Calculated properties

Formula; Symmetry; Theory; Result
LiCoBr2Cl; P-1; r2SCAN+U; net magnetic moment per f.u. 0.00 Bohr magnetons
MgScS2; Fd-3m; r2SCAN+rVV10; total magnetic moment per formula unit 0.00 μB